HSE run on ilmenite-type SnCaO3 (remark: or more) finished: min[E_CB2(k) − E_CB1(k)] for k near the CBM (HSE06) = 3 eV